1144-type Fe4SrRbAs4 | r2SCAN | shear modulus 25 GPa | Young's modulus 62 GPa
ReTiK2O6 (Fm-3m) | PBE | shear modulus 109 GPa | Young's modulus 269 GPa
Ti3B4C (P63/mmc) | r2SCAN | shear modulus 244.3 GPa | Young's modulus 557 GPa
Co2YGe2 (I4/mmm) | r2SCAN | shear modulus 74 GPa | Young's modulus 184 GPa
SnZnSr (P63/mmc) | r2SCAN | shear modulus 34 GPa | Young's modulus 81 GPa
NiBa2F6 (I4/mmm) | r2SCAN+rVV10 | shear modulus 37 GPa | Young's modulus 94 GPa
BaZr(BO3)2 (barium zirconium borate) (R-3) | r2SCAN | shear modulus 41 GPa | Young's modulus 108 GPa
AuAg4SbTe4 (Cmc21) | r2SCAN+rVV10 | shear modulus 13 GPa | Young's modulus 35 GPa
ZrAuCd (P-62m) | r2SCAN | shear modulus 52 GPa | Young's modulus 137 GPa
jeppeite (potassium hexatitanate) | r2SCAN+rVV10 | shear modulus 61 GPa | Young's modulus 158 GPa [observed: Young's modulus = 274.4 GPa (single crystal, whiskers)]
Zn2Pd5Pr (I4/mmm) | PBEsol | shear modulus 50 GPa | Young's modulus 136 GPa
IrBiSe (P21/c) | r2SCAN | shear modulus 45 GPa | Young's modulus 119 GPa
Al3Zn3Lu4Eu2 (I4/mmm) | r2SCAN | shear modulus 35 GPa | Young's modulus 87 GPa
NiCoSi (P-62m) | PBE | shear modulus 88 GPa | Young's modulus 232 GPa
FeRuP (Pnma), no spin | r2SCAN | shear modulus 105 GPa | Young's modulus 281 GPa
Hg2Ti5C3 (R-3m) | r2SCAN | shear modulus 90 GPa | Young's modulus 226 GPa
cubic rubidium cadmium chloride | r2SCAN | shear modulus 16 GPa | Young's modulus 42 GPa
ZnIrHfLu (P4/nmm) | r2SCAN | shear modulus 49 GPa | Young's modulus 130 GPa
Li2CaGeO4 (lithium calcium germanate) (I-42m) | r2SCAN | shear modulus 51.3 GPa | Young's modulus 130 GPa
PdSbTe (P213) | r2SCAN | shear modulus 36 GPa | Young's modulus 94 GPa
Au4Ag9Li3Te8 (C2) | r2SCAN+rVV10 | shear modulus 14 GPa | Young's modulus 38 GPa
Cu4Zr3Si4 (Immm) | PBE | shear modulus 84 GPa | Young's modulus 212 GPa
TiCuB (Pnma) | r2SCAN | shear modulus 144 GPa | Young's modulus 350 GPa
NiCo2ZrB2 (Cmmm) | r2SCAN | shear modulus 144 GPa | Young's modulus 363 GPa